DFT results

MgNiIn4 (Cmcm) by r²SCAN => maximum ρλ over the transport axes 22.0 ×10⁻¹⁶ Ω m²
NbMoCo6 (Pmm2) by r²SCAN => maximum ρλ over the transport axes 44.9 ×10⁻¹⁶ Ω m²